Crystal	Space group	Theory	Unit cell volume (hexagonal axes) [Å³]	Number of atoms in the cell	Volume per atom [Å³]
CuAl$_4$Si	R$\bar{3}$m, #166	DFT (r2SCAN)	300.9	18	16.71